formula; space group; method; result
BaIrO4Sr; #107; HSE06; "maximum absolute local magnetic moment on Ir (atomic-sphere integration) 0.48 μB; maximum absolute local magnetic moment on O (atomic-sphere integration) 0.16 μB"
BiCuIrO6; #7; HSE06; "maximum absolute local magnetic moment on Ir (atomic-sphere integration) 0.83 μB; maximum absolute local magnetic moment on Cu (atomic-sphere integration) 0.79 μB; maximum absolute local magnetic moment on O (atomic-sphere integration) 0.20 μB"